First-principles data

[GGA-PBEsol] Cd3PbSe4 (Pm-3m) (remark: doubtful: the cell and its end members may not have kept one structure): ΔE_mix vs. Fm-3m PbSe and Fm-3m CdSe = 34.77 meV per atom